DFT results

| compound | symmetry | theory | result |
|---|---|---|---|
| WMoO6 | P4/mmm | PBE | unit-cell volume 112.5 Å³; number of formula units Z 1; volume per atom 14.07 Å³ |
| TiFeH6 | P63mc | PBE | unit-cell volume 104.3 Å³; number of formula units Z 2 |
| rhombohedral ordered Zn3As1.5P0.5 | R-3m | LDA | unit-cell volume (hexagonal axes) 569.5 Å³; number of atoms in the cell 30 |
| monoclinic Er3Ho9Mn2Bi4 | Pm | PBE | unit-cell volume 504.4 Å³; number of atoms in the cell 18 |
| monoclinic Zn2In2RhVO9 | C2/m | HSE06 | unit-cell volume 733.2 Å³; number of atoms in the cell 60 |
| orthorhombic metaarsenous acid | Iba2 | r2SCAN | unit-cell volume (32 atoms) 403.2 Å³ |
| trigonal NbZr2W3N6 | P3m1 | r2SCAN | unit-cell volume 129.7 Å³; number of atoms in the cell 12 |
| tetragonal AlBAs2 | P-4m2 | PET-MAD-S 1.6 (machine-learned potential) | unit-cell volume (4 atoms) 72.71 Å³; volume per atom 18.18 Å³ |
| tetragonal Nb8AlGaGe2 | P422 | PET-MAD-S 1.6 (machine-learned potential) | unit-cell volume (12 atoms) 205.0 Å³ |
| orthorhombic TaRh5 | Cmmm | r2SCAN | unit-cell volume (12 atoms) 171.0 Å³ |
| monoclinic BaAg2SnS2Se2 | C2 | r2SCAN | unit-cell volume (16 atoms) 431.5 Å³ |
| trigonal CuZnO2 | P3m1 | MACE-MPA-0 (machine-learned potential) | unit-cell volume 48.29 Å³; number of formula units Z 1 |
| hexagonal Hf4Tl2GaN2 | P-6m2 | r2SCAN | unit-cell volume (Z = 1) 157.2 Å³ |
| rhombohedral AuSnTeSe | R3m | PBE | unit-cell volume (hexagonal axes) 306.3 Å³; number of atoms in the cell 12 |
| orthorhombic-II hafnia | - | r2SCAN | unit-cell volume (Z = 4) 118.9 Å³ |
| rhombohedral GeAs2Te4 | R-3m | r2SCAN+D4 | unit-cell volume (hexagonal axes) 580.4 Å³; number of formula units Z 3 |